Computed values

MgV₄Se₈ (F-43m); DFT (r2SCAN); conventional cell volume (52 atoms) 1117 Å³; volume per atom 21.48 Å³
RbLiAuBr4 (Pmmm); MACE-MPA-0 (machine-learned potential); cell volume V (Z = 1) 236.9 Å³; volume per atom 33.84 Å³
Cs₂MgSnTe₄ (I-42m); DFT-PBEsol; cell volume V (16 atoms) 605.7 Å³
Tl₃VSe₄ (I-43m); r2SCAN+SOC; unit cell volume 475.2 Å³; number of formula units Z 2
C19H11F3FeO4 (P-1); r2SCAN+rVV10; volume of the conventional unit cell (76 atoms) 807.1 Å³; volume per atom 10.62 Å³
TiV₃C₂As₂ (P3m1); DFT (r2SCAN); volume of the unit cell (8 atoms) 96.88 Å³; volume per atom 12.11 Å³
Au₃TaSe₄ (P-43m); PET-OMAD-S (machine-learned potential); volume of the unit cell 220.9 Å³; number of atoms in the cell 8
2H-GaCuO₂; PET-OMat-S (machine-learned potential); unit cell volume (8 atoms) 91.07 Å³
SbNO (Cc); PBE0; unit cell volume 249.7 Å³; number of atoms in the cell 12
TeI₄ (I4₁/amd); PBE+D3; unit cell volume 3291 Å³; number of formula units Z 16; volume per atom 41.14 Å³
defect chalcopyrite ZnGa2Se4 (I-4); DFT (r2SCAN); unit cell volume 338.1 Å³; number of atoms in the cell 14
GeSc2Te4 (I-4m2); PET-MAD-S 1.6 (machine-learned potential); unit cell volume 413.4 Å³; number of atoms in the cell 14